At the r2SCAN+U level, a (010) slab of MnGa2TeO8 (Cmmm, #65) (2 O termination above MnGa2TeO4) shows a magnetization integrated within the sphere around each topmost Mn atom of 2.65 μ_B.
According to r²SCAN, Y6O5F8 (C222, #21) has a formation energy per atom of -4.20 eV atom⁻¹.
At the r²SCAN level, CoMnS4 (P21/c, #14) shows a NN S–S separation of 2.08 angstrom, a shortest Co–S bond length of 2.37 angstrom and a shortest Mn–S bond length of 2.52 angstrom.
According to revTPSS, high-pressure clinoenstatite (MgSiO3) (C2/c) (+2% biaxial strain in the (100) plane) has a theoretical energy band gap of 4.75 eV. In experiments on unstrained MgSiO3 (enstatite, Pbca), the band gap is 8.8 eV (300 K, normal-incidence specular reflectance).
At the r²SCAN level, Cs4KLiGa2F12 (R-3m) shows a √⟨u²⟩ per Cartesian component for Cs at 0 K of 0.047 angstrom, a √⟨u²⟩ per Cartesian component for K at 0 K of 0.055 angstrom, a √⟨u²⟩ per Cartesian component for Li at 0 K of 0.091 angstrom, a √⟨u²⟩ per Cartesian component for Ga at 0 K of 0.041 angstrom and a √⟨u²⟩ per Cartesian component for F at 0 K of 0.070 angstrom.
According to r²SCAN, AgZn2Ga8 (C2/m, #12) has an Ag 4d PDOS at E_F (states/eV/Ag atom) of 0.054, a Zn 3d PDOS at E_F (states/eV/Zn atom) of 0.008, a Ga 4s PDOS at E_F (states/eV/Ga atom) of 0.072 and a Ga 4p PDOS at E_F (states/eV/Ga atom) of 0.26.
According to rVV10, In2Bi2Se5 (P-3m1, #164) (ε_biax = -4.5% in the (0001) plane) (remark: without LO-TO splitting) has a highest optical phonon frequency at Γ of 174 cm-1.
According to r²SCAN, TiRu4Sn3 (I4/mmm, #139) has an avg. Im ε_inter for λ from 800 to 2500 nm of 18.
According to r²SCAN, Ba4ZrO6 (R-3c, #167) (T/K = 600) has an intragranular κ_lat along the a axis (grain size 100 nm) of 0.99 W/(m K), a b-axis κ_ph within one 100 nm crystallite of 0.99 W/(m K) and a single-grain lattice thermal conductivity κ_l (c axis, 100 nm grain) of 1.5 W/(m K).
According to r2SCAN and r2SCAN+rVV10, K2CuNbSe4 (Fddd, #70) has an electronic dielectric constant of 5.06, an ε_0 − ε_∞ of 3.02, a real part of the refractive index of 2.25, an optical anisotropy Δn of 0.400, a R (below E_g) of 0.148 and an electronic polarizability α_e of 31.2 Å³ per formula unit.
According to r²SCAN, Sr10Mg5W2Mo3O30 (C2/m) has an electric field gradient (EFG) V_zz at tungsten nuclei of 1.50 ×10²¹ V/m² and an asymmetry parameter of the electric field gradient at W of 0.68.
At the r2SCAN+U level, Ba2CaCuSb2F14 (C2/c, #15) shows an energy above the convex hull of 68 meV per atom, a ρ of 4.75 g/cm^3 and a ΔH_f (incl. SOC) of -3.156 eV atom⁻¹.
At the r2SCAN+rVV10 level, AsI3F6 (P-1, #2) shows a second-order elastic constant C11 of 18.5 GPa, a second-order elastic constant C12 of 14.3 GPa, a second-order elastic constant C13 of 8.2 GPa, a second-order elastic constant C22 of 24.4 GPa, a second-order elastic constant C23 of 9.0 GPa and a second-order elastic constant C33 of 35.9 GPa.
According to HISS, MgZr3N (Pmmm, #47) (remark: without LO-TO splitting) has a highest optical phonon frequency at Γ of 597 cm-1.
According to r²SCAN, MnPt5Sn (P4/mmm) has a Mn local moment of 4.07 μ_B and a Sn local moment of -0.03 μ_B.
At the r²SCAN level, Ag8ZnAl2 (C2/m) shows an avg. Im ε_inter for λ from 800 to 2500 nm of 35.